First-principles data

tetragonal AlCaYZn [P4mm] by r2SCAN → energy above the ground-state hull 64 meV/atom, atomization energy per atom 3.14 eV/atom, density of states at the Fermi level 0.46 per eV per atom, bare Sommerfeld coefficient 4.36 mJ/(mol K²), ρ$_{calc}$ 3.82 g/cc
orthorhombic CoNZr$_3$ [Cmcm] by r2SCAN → energy above the ground-state hull 0.0 meV/atom, atomization energy per atom 6.28 eV/atom, density of states at the Fermi level 0.43 per eV per atom, bare Sommerfeld coefficient 5.10 mJ/(mol K²), ρ$_{calc}$ 7.12 g/cc
Ag3Sn with Zn on 5 of 18 Ag sites by r2SCAN (remark: it fails the test of stability) → relative formation volume -3.36 %, energy of formation ΔE$_f$ 0.0383 eV/atom, energy above the convex hull of competing phases 0.058 eV/atom
orthorhombic P$_2$Sc$_3$ [Pnma] by r2SCAN → energy above the ground-state hull 19 meV/atom, atomization energy per atom 5.18 eV/atom, density of states at the Fermi level 0.70 per eV per atom, bare Sommerfeld coefficient 8.30 mJ/(mol K²), ρ$_{calc}$ 3.44 g/cc
YbSn [P4/mmm] by r2SCAN → energy above the ground-state hull 13 meV/atom, atomization energy per atom 3.37 eV/atom, density of states at the Fermi level 0.61 per eV per atom, bare Sommerfeld coefficient 2.90 mJ/(mol K²), ρ$_{calc}$ 9.18 g/cc, E$_{form}$ (SOC) -0.722 eV/atom
rhombohedral As$_6$PdSi$_{12}$ [R$\bar{3}$], element: Pd by r2SCAN, harmonic → ratio of the frequencies just above and just below the lowest phonon gap in r2SCAN (1 for a gapless spectrum) 1.28, vibrational zero-point energy at the r²SCAN level 49.1 meV/atom, vib. entropy (298 K, r2SCAN) 498 J/(mol K), centroid of the Pd-projected phonon DOS calculated with r2SCAN 60 1/cm, palladium mean force constant ⟨F⟩ calculated with r2SCAN 28 N/m, square root of the one-axis MSD of palladium atoms at 0 K calculated with the r²SCAN functional 0.0557 Å
monoclinic O$_8$Rh$_3$Sc$_2$ [C2/m] by r2SCAN → energy above the ground-state hull 73 meV/atom, atomization energy per atom 5.60 eV/atom, density of states at the Fermi level 0.31 per eV per atom, bare Sommerfeld coefficient 9.4 mJ/(mol K²), ρ$_{calc}$ 5.89 g/cc
Cs2CuNi3F12 [R-3m] by r2SCAN+U → energy above the ground-state hull 0.0 meV/atom, density of states at the Fermi level 0.03 per eV per atom, bare Sommerfeld coefficient 1.1 mJ/(mol K²), ρ$_{calc}$ 4.63 g/cc
tetragonal Fe$_5$O$_8$ [P4$_3$2$_1$2], element: Fe by r2SCAN+U, harmonic → first phononic bandgap edge ratio f$_{upper}$/f$_{lower}$ from r2SCAN+U (1 when there is no gap) 1.05, zero-point vibrational energy (ZPVE) calculated with r2SCAN+U 67.3 meV/atom, vibrational entropy at 298 K (r2SCAN+U) 234 J/(mol K), average vibrational frequency of Fe atoms (r2SCAN+U) 260 1/cm, average force constant of iron (r²SCAN+U) 286 N/m, RMS displacement of Fe along one axis at 0 K (r2SCAN+U) 0.0393 Å
a-Hf$_{0.54}$Al$_{0.23}$Sr$_{0.23}$O$_{1.655}$ by r2SCAN+rVV10 (remark: a learned potential made the glass) → phonon entropy at room temperature 2.47 k_B per atom, zero point energy E$_{ZP}$ 68.6 meV/atom
rhombohedral FeMgO$_6$Pb$_2$ [R3] by r2SCAN+U → energy above the ground-state hull 73 meV/atom, density of states at the Fermi level 0.05 per eV per atom, bare Sommerfeld coefficient 1.1 mJ/(mol K²), ρ$_{calc}$ 7.96 g/cc, E$_{form}$ (SOC) -1.541 eV/atom
monoclinic GaLa$_2$MnO$_6$ [P2$_1$/c] by r2SCAN+U → C$_V$ at 50 K 33 J/(mol K), C$_V$ at 100 K 89 J/(mol K), C$_V$ at 200 K 166 J/(mol K), C$_V$ at 298 K 202 J/(mol K), C$_V$ at 600 K 235 J/(mol K), C$_V$ at 1000 K 244 J/(mol K)
PtGa with Ni on 2 of 12 Pt sites by r2SCAN → relative formation volume -13.7 %, energy of formation ΔE$_f$ -0.629 eV/atom, energy above the convex hull of competing phases 0.00097 eV/atom
orthorhombic Hf$_2$IrMn$_3$Ti$_2$ [Pmmm] by PBEsol+DMFT → electronic heat capacity coefficient 23.064 mJ/(mol K²)
orthorhombic Pd$_2$ZnZr [Pmmn] by r2SCAN → energy above the ground-state hull 0.0 meV/atom, atomization energy per atom 4.54 eV/atom, density of states at the Fermi level 0.50 per eV per atom, bare Sommerfeld coefficient 4.72 mJ/(mol K²), ρ$_{calc}$ 9.55 g/cc
ZnSiP [Cm] by r2SCAN+rVV10 → energy above the ground-state hull 96 meV/atom, atomization energy per atom 3.52 eV/atom, density of states at the Fermi level 0.03 per eV per atom, bare Sommerfeld coefficient 0.21 mJ/(mol K²), ρ$_{calc}$ 3.66 g/cc
monoclinic CsGa$_3$S$_5$ [P2$_1$/c] by r2SCAN+rVV10 → C$_V$ at 50 K 68.4 J/(mol K), C$_V$ at 100 K 122.4 J/(mol K), C$_V$ at 200 K 180.9 J/(mol K), C$_V$ at 298 K 201.6 J/(mol K), C$_V$ at 600 K 218.7 J/(mol K), C$_V$ at 1000 K 222.3 J/(mol K)
rhombohedral Al$_4$Pd$_3$Pt [R3] by r2SCAN → energy above the ground-state hull 0.0 meV/atom, atomization energy per atom 5.03 eV/atom, density of states at the Fermi level 0.23 per eV per atom, bare Sommerfeld coefficient 4.32 mJ/(mol K²), ρ$_{calc}$ 8.96 g/cc, E$_{form}$ (SOC) -0.975 eV/atom
trigonal Pd$_2$Pt [P$\bar{3}$m1], +2% biaxial strain in the (0001) plane by PBEsol+DMFT → electronic heat capacity coefficient 11.958 mJ/(mol K²)
HfZnAl [Imma] by r2SCAN → energy above the ground-state hull 0.0 meV/atom, atomization energy per atom 4.24 eV/atom, density of states at the Fermi level 0.51 per eV per atom, bare Sommerfeld coefficient 3.60 mJ/(mol K²), ρ$_{calc}$ 9.07 g/cc, E$_{form}$ (SOC) -0.436 eV/atom
tetragonal B$_2$Ru$_5$TiZr$_2$ [P4/mbm] by r2SCAN → energy above the ground-state hull 0.0 meV/atom, atomization energy per atom 6.73 eV/atom, density of states at the Fermi level 0.53 per eV per atom, bare Sommerfeld coefficient 12.6 mJ/(mol K²), ρ$_{calc}$ 9.31 g/cc
Au7In3 with Sb on 2 of 18 In sites by r2SCAN (remark: it fails the test of stability) → relative formation volume -4.12 %, energy of formation ΔE$_f$ -0.138 eV/atom, energy above the convex hull of competing phases 0.017 eV/atom
hexagonal Al$_5$La$_3$Ni [P$\bar{6}$2m] by PBEsol+DMFT → electronic heat capacity coefficient 10.278 mJ/(mol K²)
tetragonal iron dioxide (FeO$_2$) [P4$_2$nm], -0.8% uniaxial strain along [100] by PBEsol+DMFT → electronic heat capacity coefficient 56.40 mJ/(mol K²)
tetragonal FMnO$_3$Sr$_2$ [P4/nmm] by r2SCAN+U → C$_V$ at 50 K 28.7 J/(mol K), C$_V$ at 100 K 75.6 J/(mol K), C$_V$ at 200 K 126.7 J/(mol K), C$_V$ at 298 K 147.7 J/(mol K), C$_V$ at 600 K 166.6 J/(mol K), C$_V$ at 1000 K 171.5 J/(mol K)
orthorhombic AlB$_4$H$_{16}$K [Fddd] by r2SCAN → S$_{vib}$(50 K) 29 J/(mol K), S$_{vib}$(100 K) 77 J/(mol K), S$_{vib}$(200 K) 167 J/(mol K), S$_{vib}$(298 K) 244 J/(mol K), S$_{vib}$(600 K) 436 J/(mol K), S$_{vib}$(1000 K) 629 J/(mol K)
La2CoPt3Si4 [P-4m2] by r2SCAN → energy above the ground-state hull 0.0 meV/atom, atomization energy per atom 5.90 eV/atom, density of states at the Fermi level 0.42 per eV per atom, bare Sommerfeld coefficient 10.0 mJ/(mol K²), ρ$_{calc}$ 9.61 g/cc, E$_{form}$ (SOC) -1.069 eV/atom
NdRh2Si2 [No. 139] by r2SCAN → energy above the ground-state hull 0.0 meV/atom, density of states at the Fermi level 0.49 per eV per atom, bare Sommerfeld coefficient 5.80 mJ/(mol K²), ρ$_{calc}$ 7.96 g/cc
orthorhombic AgGa$_6$Mg$_5$ [Immm] by r2SCAN → energy above the ground-state hull 67 meV/atom, atomization energy per atom 2.47 eV/atom, density of states at the Fermi level 0.32 per eV per atom, bare Sommerfeld coefficient 9.0 mJ/(mol K²), ρ$_{calc}$ 4.95 g/cc
Ca6Cu2Al [Immm] by r2SCAN → energy above the ground-state hull 39 meV/atom, atomization energy per atom 2.75 eV/atom, density of states at the Fermi level 0.69 per eV per atom, bare Sommerfeld coefficient 14.58 mJ/(mol K²), ρ$_{calc}$ 2.48 g/cc
SrZnGa [Imm2] by r2SCAN → energy above the ground-state hull 0.0 meV/atom, atomization energy per atom 2.46 eV/atom, density of states at the Fermi level 0.40 per eV per atom, bare Sommerfeld coefficient 2.85 mJ/(mol K²), ρ$_{calc}$ 5.24 g/cc
tetragonal BaN$_2$Zr [P4/nmm] by r2SCAN, harmonic → ratio of the frequencies just above and just below the lowest phonon gap in r2SCAN (1 for a gapless spectrum) 1, vibrational zero-point energy at the r²SCAN level 53.8 meV/atom, vib. entropy (298 K, r2SCAN) 103.6 J/(mol K)